crystal, space group, functional, remark, result
CaSrF2I2, R-3m, PBE+D3, -, "volume of the unit cell (hexagonal axes, 18 atoms) 515.5 Å³; volume per atom 28.64 Å³"
orthorhombic Hf2VTiO8, C222, PET-OMat-S (machine-learned potential), -, volume of the unit cell 309.6 Å³; number of formula units Z 2; volume per atom 12.90 Å³
coesite (SiO2), C2/c, non-SCC DFTB (tight binding), -, volume of the unit cell (48 atoms) 528.7 Å³
AgMnO2, C2/m, r2SCAN, not the ground state, volume of the unit cell 100.3 Å³; number of atoms in the cell 8; volume per atom 12.53 Å³
monoclinic NaLa2TlSeS3, Pm, PET-OMat-S (machine-learned potential), -, volume of the unit cell 231.7 Å³; number of atoms in the cell 8
orthorhombic ThP2, Pnma, r2SCAN, -, volume of the unit cell 264.1 Å³; number of atoms in the cell 12
tetragonal TbP, I4/mmm, PBE, -, volume of the unit cell (Z = 2) 92.42 Å³
rhombohedral NiCoO2, R-3m, MACE-MPA-0 (machine-learned potential), -, "volume of the unit cell (hexagonal axes, Z = 3) 125.7 Å³"
monoclinic La2AlGe, C2, HSE03, -, volume of the unit cell 224.7 Å³; number of formula units Z 2
NaCd2InS4, I-42m, PBEsol, -, volume of the unit cell 408.1 Å³; number of formula units Z 2
orthorhombic BaMo4N6, Pmm2, r2SCAN, -, volume of the unit cell 274.1 Å³; number of formula units Z 2; volume per atom 12.46 Å³
trigonal BiAlPAs, P3m1, LAK, -, volume of the unit cell 116.2 Å³; number of formula units Z 1
Cu2HgSnTe4, I-42m, r2SCAN, -, volume of the unit cell (Z = 2) 484.6 Å³
V2Nb2CN3, P4mm, r2SCAN+rVV10, -, volume of the unit cell (8 atoms) 78.98 Å³; volume per atom 9.872 Å³
tetragonal TlLaF4, P4/mmm, HSE06, -, volume of the unit cell (Z = 1) 112.5 Å³
orthorhombic Hg5Te4S, Imm2, r2SCAN+rVV10, -, volume of the unit cell 653.6 Å³; number of formula units Z 2
tetragonal Zr3CoZn2, P4/mmm, LDA, not the ground state; doubtful, volume of the unit cell 98.35 Å³; number of formula units Z 1; volume per atom 16.39 Å³
AlSe, Fm-3m, HSE06, -, volume of the unit cell 159.8 Å³; number of formula units Z 4
tetragonal Cr3FeRh4, I4/mmm, r2SCAN, -, volume of the unit cell (Z = 2) 214.7 Å³; volume per atom 13.42 Å³
monoclinic Sr3Al2P4, C2/c, r2SCAN, -, volume of the unit cell 896.0 Å³; number of atoms in the cell 36; volume per atom 24.89 Å³
orthorhombic Y3Au4Zn2, Imm2, r2SCAN, -, volume of the unit cell 752.8 Å³; number of formula units Z 4
tetragonal ordered Ge0.5Sn0.5Te, P4/mmm, SevenNet-l3i5 (machine-learned potential), -, volume of the unit cell (4 atoms) 120.9 Å³
monoclinic BaNi2As2, C2/m, PBEsol, -, volume of the unit cell 194.5 Å³; number of atoms in the cell 10
TaAsTe, Immm, MACE-MPA-0 (machine-learned potential), -, volume of the unit cell 249.1 Å³; number of atoms in the cell 12